DFT results

We ran PBEsol+U on ordered Mg₀.₅Cd₀.₂₅Zn₀.₂₅Se (space group P4̄2m) and found that its unit cell volume (8 atoms) is 205.3 Å³.
We ran DFT (r2SCAN) on PbRh₃Mo₁₂ (space group Fm3̄) and found that its unit cell volume is 1007 Å³, its number of formula units Z is 4 and its volume per atom is 15.73 Å³.